r2SCAN run on MoIr3Mn2 [C2/m] (remark: not the ground state; doubtful) finished: D(E) averaged from about 0.2 eV below to about 0.2 eV above EF = 0.834 states/eV per atom, degree of spin polarisation around EF = -4.27 %
r2SCAN run on Mo3PtB4 [Pmmm] finished: D(E) averaged from about 0.2 eV below to about 0.2 eV above EF = 0.459 states/eV per atom
r2SCAN run on Sc2ZrO [P63/mmc] finished: D(E) averaged from about 0.2 eV below to about 0.2 eV above EF = 0.797 states/eV per atom
OFR2 run on Cu3Au-type PdCu3, [110] axis strained uniaxially by -1.5% (remark: doubtful: the k-mesh, or the interpolation on it, may be too coarse) finished: D(E) averaged from about 0.2 eV below to about 0.2 eV above EF = 0.374 states/eV per atom, mean Fermi velocity ⟨vF⟩ = 6.976 10⁵ m/s
OFR2 run on La3Sb2Te [P-3m1] finished: D(E) averaged from about 0.2 eV below to about 0.2 eV above EF = 0.371 states/eV per atom
r2SCAN run on Nb5Mo4Co [P4/mmm] finished: D(E) averaged from about 0.2 eV below to about 0.2 eV above EF = 0.703 states/eV per atom
r²SCAN+rVV10 run on GeSeTe [Pmm2] finished: D(E) averaged from about 0.2 eV below to about 0.2 eV above EF = 0.276 states/eV per atom, mean Fermi velocity ⟨vF⟩ = 5.042 10⁵ m/s
TPSS run on CaNiSn [P4/nmm], [001] axis strained uniaxially by +1% finished: D(E) averaged from about 0.2 eV below to about 0.2 eV above EF = 0.718 states/eV per atom
r²SCAN+rVV10+SOC run on Ta5VCr2 [I4/mmm], (110) plane strained biaxially by +1.5% finished: D(E) averaged from about 0.2 eV below to about 0.2 eV above EF = 1.259 states/eV per atom
HSE06 run on ScNiC2 [Amm2] finished: D(E) averaged from about 0.2 eV below to about 0.2 eV above EF = 0.169 states/eV per atom, mean Fermi velocity ⟨vF⟩ = 5.332 10⁵ m/s
LDA run on CuMo8 [I4/mmm] finished: D(E) averaged from about 0.2 eV below to about 0.2 eV above EF = 0.795 states/eV per atom
r²SCAN+D3(BJ) run on A7 elemental phosphorus [R-3m], (0001) plane strained biaxially by -1% finished: D(E) averaged from about 0.2 eV below to about 0.2 eV above EF = 0.169 states/eV per atom, mean Fermi velocity ⟨vF⟩ = 6.661 10⁵ m/s, strain-induced change in total energy = 2.405 meV/atom, mean in-plane stress σ∥ (positive = tensile) = -2.440 GPa
GFN1-xTB (tight binding) run on PtNbSe4 [P2/m] finished: D(E) averaged from about 0.2 eV below to about 0.2 eV above EF = 1.108 states/eV per atom, Hill shear modulus = 21.19 GPa, isotropic Young's modulus in the Voigt–Reuss–Hill (VRH) scheme = 57.48 GPa, ν (Hill average) = 0.356
PBEsol run on BaMg2AgGa [I4mm], (100) face, 4.7 Å thick (remark: doubtful) finished: D(E) averaged from about 0.2 eV below to about 0.2 eV above EF = 0.768 states/eV per atom
WC run on LaHf2Ga2 [I4/mmm] finished: D(E) averaged from about 0.2 eV below to about 0.2 eV above EF = 1.181 states/eV per atom
HSE06 run on IrRh [Pmmn], (001) surface, 10.8 Å film finished: D(E) averaged from about 0.2 eV below to about 0.2 eV above EF = 0.970 states/eV per atom
r2SCAN run on Co4Ni3Pd [P2/m] finished: D(E) averaged from about 0.2 eV below to about 0.2 eV above EF = 0.861 states/eV per atom, degree of spin polarisation around EF = -69.33 %, highest spin moment of any atom = 1.948 μB
r²SCAN+SOC run on Nb2Ag [P4/nmm] finished: D(E) averaged from about 0.2 eV below to about 0.2 eV above EF = 0.768 states/eV per atom
HSE06 run on Pt3Ag2, (0001)-oriented film, approximately 12 Å thick, with Cu on the outermost Pt sites finished: D(E) averaged from about 0.2 eV below to about 0.2 eV above EF = 0.272 states/eV per atom
LDA run on CaNbP [P4/nmm], same cell size and shape as CaZrP finished: D(E) averaged from about 0.2 eV below to about 0.2 eV above EF = 0.938 states/eV per atom
LDA run on Ti2WCu [Fm-3m] finished: D(E) averaged from about 0.2 eV below to about 0.2 eV above EF = 0.753 states/eV per atom, mean Fermi velocity ⟨vF⟩ = 3.652 10⁵ m/s
SOGGA run on HfRh6Au2 [Immm] finished: D(E) averaged from about 0.2 eV below to about 0.2 eV above EF = 1.195 states/eV per atom
r2SCAN run on rutile ruthenia, [100] axis strained uniaxially by +0.5% finished: D(E) averaged from about 0.2 eV below to about 0.2 eV above EF = 0.508 states/eV per atom, isotropically averaged Drude plasma energy = 3.417 eV, orientationally averaged ρλ figure of merit = 13.87 10⁻¹⁶ Ω m², strain-induced change in total energy = 0.081 meV/atom, uniaxial stress (+ tensile, − compressive) = 0.470 GPa; vs experiment: unstrained RuO2 (P42/mnm): plasma energy 5.22 eV (Drude term of Drude-Lorentz fit, bulk)
optB86b-vdW run on Mn2GeSe4 [Cmmm], on the lattice of Mn2SnSe4 finished: D(E) averaged from about 0.2 eV below to about 0.2 eV above EF = 0.394 states/eV per atom, highest spin moment of any atom = 4.074 μB
LDA run on Sc2Cu2Sn [P4/mbm], (100) face, 10.6 Å thick (remark: doubtful) finished: D(E) averaged from about 0.2 eV below to about 0.2 eV above EF = 0.821 states/eV per atom
LDA run on Au2Cu, (001)-oriented film, approximately 11 Å thick, with Ag on the outermost Au sites (remark: doubtful) finished: D(E) averaged from about 0.2 eV below to about 0.2 eV above EF = 0.296 states/eV per atom
HSE06 run on neptunium phosphide [Pm-3m] finished: D(E) averaged from about 0.2 eV below to about 0.2 eV above EF = 0.668 states/eV per atom, degree of spin polarisation around EF = 90.28 %, highest spin moment of any atom = 3.729 μB; vs experiment: NpP (NaCl type, Fm-3m): ordered moment 1.8 μB (for Np, smaller of two moments in 3+3- structure)
r2SCAN run on TaW6Ru [P4/mmm] finished: D(E) averaged from about 0.2 eV below to about 0.2 eV above EF = 0.660 states/eV per atom
SCAN+rVV10 run on Ta2CrMn [Fm-3m] finished: D(E) averaged from about 0.2 eV below to about 0.2 eV above EF = 0.792 states/eV per atom, mean Fermi velocity ⟨vF⟩ = 4.079 10⁵ m/s
r2SCAN run on SrMg4Sc [F-43m], +1.6% uniaxial strain along [110] finished: D(E) averaged from about 0.2 eV below to about 0.2 eV above EF = 0.748 states/eV per atom, strain-induced change in total energy = 1.359 meV/atom, uniaxial stress (+ tensile, − compressive) = 0.920 GPa
LDA run on Fe4Co4PtNi [Amm2] finished: D(E) averaged from about 0.2 eV below to about 0.2 eV above EF = 1.261 states/eV per atom, degree of spin polarisation around EF = -18.91 %, highest spin moment of any atom = 2.605 μB
PBEsol run on Y5CuIn4 [P4/mmm] finished: D(E) averaged from about 0.2 eV below to about 0.2 eV above EF = 0.688 states/eV per atom